Simulation summary

Nd2Fe2O3Se2 [I4/mmm] was studied in DFT (r2SCAN) (remark: 4f levels left out; 4f moments left out), where its ∂E_g/∂p equals -3.7 meV/GPa, its theoretical dE_g/d ln V equals 0.31 eV, its theoretical hydrostatic deformation potential of the lowest direct gap (dE/d ln V) equals 0.27 eV, its slope of ln(magnetic moment) vs. ln(volume) equals 0.11 and its modulus of hydrostatic compression equals 82.5 GPa.
C5H6N6S4 [P-1, no. 2] was studied in r²SCAN+rVV10, where its ∂E_g/∂p equals -122 meV/GPa, its theoretical dE_g/d ln V equals 1.77 eV, its theoretical hydrostatic deformation potential of the lowest direct gap (dE/d ln V) equals 1.73 eV and its modulus of hydrostatic compression equals 14.5 GPa.
Within r²SCAN+rVV10, BaCa2Se3 [P-3m1] is found to have a ∂E_g/∂p of -47.7 meV/GPa, a theoretical dE_g/d ln V of 2.31 eV, a theoretical hydrostatic deformation potential of the lowest direct gap (dE/d ln V) of 1.93 eV and a modulus of hydrostatic compression of 48.3 GPa.
Within DFT (r2SCAN), AgGa2O2(PO4) [C2/c, no. 15] is found to have a ∂E_g/∂p of 10.4 meV/GPa, a theoretical dE_g/d ln V of -1.03 eV, a theoretical hydrostatic deformation potential of the lowest direct gap (dE/d ln V) of -0.35 eV and a modulus of hydrostatic compression of 98.6 GPa.
C10H5FO3 [P-1] was studied in r²SCAN+rVV10, where its ∂E_g/∂p equals -68.2 meV/GPa, its theoretical dE_g/d ln V equals 0.96 eV, its theoretical hydrostatic deformation potential of the lowest direct gap (dE/d ln V) equals 0.80 eV and its modulus of hydrostatic compression equals 14.2 GPa.
Within r²SCAN+U, GaCrRuO6 [P42nm, no. 102] is found to have a ∂E_g/∂p of 7.7 meV/GPa, a theoretical dE_g/d ln V of -1.83 eV, a theoretical hydrostatic deformation potential of the lowest direct gap (dE/d ln V) of -2.23 eV, a slope of ln(magnetic moment) vs. ln(volume) of 0.42 and a modulus of hydrostatic compression of 237 GPa.
Au(AsF6)F [P21/c, no. 14] was studied in r²SCAN+rVV10, where its ∂E_g/∂p equals -1.9 meV/GPa, its theoretical dE_g/d ln V equals 0.03 eV, its theoretical hydrostatic deformation potential of the lowest direct gap (dE/d ln V) equals -0.01 eV, its slope of ln(magnetic moment) vs. ln(volume) equals -0.25 and its modulus of hydrostatic compression equals 15.0 GPa.
MnGeF6 [P21/c, no. 14] was studied in r²SCAN+U, where its ∂E_g/∂p equals 5.6 meV/GPa, its theoretical dE_g/d ln V equals -0.13 eV, its theoretical hydrostatic deformation potential of the lowest direct gap (dE/d ln V) equals -0.14 eV, its slope of ln(magnetic moment) vs. ln(volume) equals -0.01 and its modulus of hydrostatic compression equals 23.9 GPa.
Rb2WS4 [Pnma, no. 62] was studied in r²SCAN+rVV10, where its ∂E_g/∂p equals -59.5 meV/GPa, its theoretical dE_g/d ln V equals 1.12 eV, its theoretical hydrostatic deformation potential of the lowest direct gap (dE/d ln V) equals 1.12 eV and its modulus of hydrostatic compression equals 18.8 GPa.
NiSi64 [R-3m, no. 166] was studied in DFT (r2SCAN), where its ∂E_g/∂p equals -15.6 meV/GPa, its theoretical dE_g/d ln V equals 1.52 eV and its modulus of hydrostatic compression equals 97.6 GPa.
Within DFT (r2SCAN), Ba3IrO6 [P4/mnc, no. 128] is found to have a ∂E_g/∂p of -10.8 meV/GPa, a theoretical dE_g/d ln V of 1.09 eV, a theoretical hydrostatic deformation potential of the lowest direct gap (dE/d ln V) of 0.83 eV, a slope of ln(magnetic moment) vs. ln(volume) of 0.10 and a modulus of hydrostatic compression of 101 GPa.
Within DFT (r2SCAN), MgCdO2 [Pmmn] is found to have a ∂E_g/∂p of 24.1 meV/GPa, a theoretical dE_g/d ln V of -3.72 eV, a theoretical hydrostatic deformation potential of the lowest direct gap (dE/d ln V) of -4.74 eV and a modulus of hydrostatic compression of 154 GPa.
K2ReF6 [P-3m1, no. 164] was studied in DFT (r2SCAN), where its ∂E_g/∂p equals -17.1 meV/GPa, its theoretical dE_g/d ln V equals 0.57 eV, its theoretical hydrostatic deformation potential of the lowest direct gap (dE/d ln V) equals 0.46 eV, its slope of ln(magnetic moment) vs. ln(volume) equals 0.01 and its modulus of hydrostatic compression equals 33.3 GPa.
Within r²SCAN+U, marinite Li2Fe(SO4)2 is found to have a ∂E_g/∂p of 8.0 meV/GPa, a theoretical dE_g/d ln V of -0.39 eV, a theoretical hydrostatic deformation potential of the lowest direct gap (dE/d ln V) of -0.31 eV, a slope of ln(magnetic moment) vs. ln(volume) of 0.00 and a modulus of hydrostatic compression of 48.4 GPa.
Within r²SCAN+U, BaFe2Nb2O9 [Fmm2, no. 42] is found to have a ∂E_g/∂p of 0.6 meV/GPa, a theoretical dE_g/d ln V of -0.09 eV, a theoretical hydrostatic deformation potential of the lowest direct gap (dE/d ln V) of -0.01 eV, a slope of ln(magnetic moment) vs. ln(volume) of 0.15 and a modulus of hydrostatic compression of 155 GPa.
Within DFT (r2SCAN), Gd2Cu2O2SeS [P4mm] is found to have a ∂E_g/∂p of 51.4 meV/GPa, a theoretical dE_g/d ln V of -4.67 eV, a theoretical hydrostatic deformation potential of the lowest direct gap (dE/d ln V) of -4.67 eV, a slope of ln(magnetic moment) vs. ln(volume) of 0.01 and a modulus of hydrostatic compression of 90.9 GPa.
Within r²SCAN+rVV10, Ge3F8 [P21/c, no. 14] is found to have a ∂E_g/∂p of 2.3 meV/GPa, a theoretical dE_g/d ln V of -0.07 eV, a theoretical hydrostatic deformation potential of the lowest direct gap (dE/d ln V) of -0.03 eV and a modulus of hydrostatic compression of 30.1 GPa.
Within r²SCAN+rVV10, hexagonal antiperovskite Ba3SbN [P63/mmc, no. 194] is found to have a ∂E_g/∂p of -63.7 meV/GPa, a theoretical dE_g/d ln V of 1.99 eV, a theoretical hydrostatic deformation potential of the lowest direct gap (dE/d ln V) of 1.99 eV and a modulus of hydrostatic compression of 31.2 GPa.
Within r²SCAN+rVV10, HfP2Se6 [Fdd2] is found to have a ∂E_g/∂p of -245 meV/GPa, a theoretical dE_g/d ln V of 3.09 eV, a theoretical hydrostatic deformation potential of the lowest direct gap (dE/d ln V) of 0.02 eV and a modulus of hydrostatic compression of 12.6 GPa.
C22H28MnN4O6 [P-1, no. 2] was studied in r²SCAN+rVV10, where its ∂E_g/∂p equals -115 meV/GPa, its theoretical dE_g/d ln V equals 1.84 eV, its theoretical hydrostatic deformation potential of the lowest direct gap (dE/d ln V) equals 1.76 eV, its slope of ln(magnetic moment) vs. ln(volume) equals 0.00 and its modulus of hydrostatic compression equals 16.1 GPa.
SrN [C2/m, no. 12] was studied in DFT (r2SCAN), where its ∂E_g/∂p equals 26.6 meV/GPa, its theoretical dE_g/d ln V equals -1.08 eV, its theoretical hydrostatic deformation potential of the lowest direct gap (dE/d ln V) equals -0.45 eV, its slope of ln(magnetic moment) vs. ln(volume) equals 0.07 and its modulus of hydrostatic compression equals 40.7 GPa.
Within r²SCAN+U, MgNiSnO4 [Imma, no. 74] is found to have a ∂E_g/∂p of 18.7 meV/GPa, a theoretical dE_g/d ln V of -2.95 eV, a theoretical hydrostatic deformation potential of the lowest direct gap (dE/d ln V) of -2.95 eV, a slope of ln(magnetic moment) vs. ln(volume) of 0.01 and a modulus of hydrostatic compression of 158 GPa.
YMnFeO5 [Pbam, no. 55] was studied in r²SCAN+U, where its ∂E_g/∂p equals 0.9 meV/GPa, its theoretical dE_g/d ln V equals -0.17 eV, its theoretical hydrostatic deformation potential of the lowest direct gap (dE/d ln V) equals 2.92 eV, its slope of ln(magnetic moment) vs. ln(volume) equals 0.25 and its modulus of hydrostatic compression equals 178 GPa.
Within r²SCAN+rVV10, Ag2HgSnTeS3 [Cm, no. 8] is found to have a ∂E_g/∂p of 26.8 meV/GPa, a theoretical dE_g/d ln V of -1.22 eV, a theoretical hydrostatic deformation potential of the lowest direct gap (dE/d ln V) of -1.47 eV and a modulus of hydrostatic compression of 45.4 GPa.
BaMnSnF6 [P3, no. 143] was studied in r²SCAN+U, where its ∂E_g/∂p equals -30.5 meV/GPa, its theoretical dE_g/d ln V equals 1.49 eV, its theoretical hydrostatic deformation potential of the lowest direct gap (dE/d ln V) equals 1.51 eV, its slope of ln(magnetic moment) vs. ln(volume) equals 0.00 and its modulus of hydrostatic compression equals 49.1 GPa.
Within DFT (r2SCAN), Lu2W3O12 [C2/c, no. 15] is found to have a ∂E_g/∂p of 8.2 meV/GPa, a theoretical dE_g/d ln V of -0.70 eV, a theoretical hydrostatic deformation potential of the lowest direct gap (dE/d ln V) of -0.54 eV and a modulus of hydrostatic compression of 85.9 GPa.
Within DFT (r2SCAN), TiGeO4 [I-4m2, no. 119] is found to have a ∂E_g/∂p of 3.0 meV/GPa, a theoretical dE_g/d ln V of -0.61 eV, a theoretical hydrostatic deformation potential of the lowest direct gap (dE/d ln V) of -2.97 eV and a modulus of hydrostatic compression of 203 GPa.
BiAlGeO5 [Pbam, no. 55] was studied in DFT (r2SCAN), where its ∂E_g/∂p equals -9.0 meV/GPa, its theoretical dE_g/d ln V equals 1.58 eV, its theoretical hydrostatic deformation potential of the lowest direct gap (dE/d ln V) equals 1.58 eV and its modulus of hydrostatic compression equals 175 GPa.
ZrIrSb [F-43m, no. 216] was studied in DFT (r2SCAN), where its ∂E_g/∂p equals 5.8 meV/GPa, its theoretical dE_g/d ln V equals -0.95 eV, its theoretical hydrostatic deformation potential of the lowest direct gap (dE/d ln V) equals -9.66 eV and its modulus of hydrostatic compression equals 162 GPa.
Within r²SCAN+rVV10, (C6H8N2)(C6Br2F4) [P-1, no. 2] is found to have a ∂E_g/∂p of -86.8 meV/GPa, a theoretical dE_g/d ln V of 1.11 eV, a theoretical hydrostatic deformation potential of the lowest direct gap (dE/d ln V) of 0.51 eV and a modulus of hydrostatic compression of 12.8 GPa.
InTiTaO6 [P-31c] was studied in DFT (r2SCAN), where its ∂E_g/∂p equals 15.0 meV/GPa, its theoretical dE_g/d ln V equals -2.67 eV, its theoretical hydrostatic deformation potential of the lowest direct gap (dE/d ln V) equals -3.25 eV and its modulus of hydrostatic compression equals 178 GPa.
Ca3Te2Se [P-3m1] was studied in r²SCAN+rVV10, where its ∂E_g/∂p equals -63.9 meV/GPa, its theoretical dE_g/d ln V equals 2.88 eV, its theoretical hydrostatic deformation potential of the lowest direct gap (dE/d ln V) equals 1.56 eV and its modulus of hydrostatic compression equals 45.1 GPa.